Within r2SCAN, the (100) surface of Nb3P [P42/n] (ending in Nb over P) is found to have an outer atoms move out from slab middle (Nb) of -0.43 Å. Within r2SCAN, a (101̄1)-oriented D019 AlLa₃ surface (2 La termination above La) is found to have an outer atoms move out from slab middle (La) of -0.27 Å. Within r2SCAN, the (001) surface of LaPdGa [Pnma] (ending in La over Pd) is found to have an outer atoms move out from slab middle (La) of -0.11 Å. Within r2SCAN, a (100)-oriented strontium bismuth tantalum oxide surface [Aea2] (half a plane of O termination above SrBi₂Ta₂O₃) is found to have an outer atoms move out from slab middle (O) of -0.19 Å. a (001)-oriented Rh₂ErSi₂ surface [I4/mmm] (half a plane of Er termination above Si) was studied in r2SCAN, where its outer atoms move out from slab middle (Er) equals -0.41 Å. Within r2SCAN, the (100) surface of YAgSn2S4 [P2/m] (ending in half a plane of YSn over 2 S) is found to have an outer atoms move out from slab middle (Sn) of 0.45 Å and an outer atoms move out from slab middle (Y) of -1.83 Å. Within r2SCAN, the (101) surface of SrFe2As2 [I4/mmm] (ending in half a plane of Sr over Fe) is found to have an outer atoms move out from slab middle (Sr) of -0.32 Å. Within r2SCAN, the (001) surface of HfVSi [P4/nmm] (ending in Hf over Si) is found to have an outer atoms move out from slab middle (Hf) of -0.20 Å.